Computed values

hexagonal Co5Pd3 (space group P-6m2, hexagonal); PW91 (remark: another spin order may be lower); magnetic moment: 9.63 μB per formula unit
orthorhombic BeCO3 (space group Ama2, orthorhombic); r2SCAN0; magnetic moment: 0.00 μB per formula unit
orthorhombic Ru4GeSi5 (space group Pca2_1, orthorhombic); HSE06 hybrid DFT; magnetic moment: 0.00 μB per formula unit
La4Cu3WO12 (space group P63/mmc); r2SCAN+U (remark: the magnetic order is undecided); magnetic moment: 1.0 μB per formula unit
SiBrCl2 (space group C2/m); r2SCAN+D4; magnetic moment: 0.00 μB per formula unit
rhombohedral CuSiO3 (space group R-3, rhombohedral); r2SCAN meta-GGA (remark: other calculations of this phase find no net moment); magnetic moment: 1.0 μB per formula unit
orthorhombic LaMnSb3 (space group Pbcm, orthorhombic); r2SCAN+rVV10; magnetic moment: 3.2 μB per formula unit
MgZnTi2O6 (space group R3); HSE06 hybrid DFT; magnetic moment: 0.00 μB per formula unit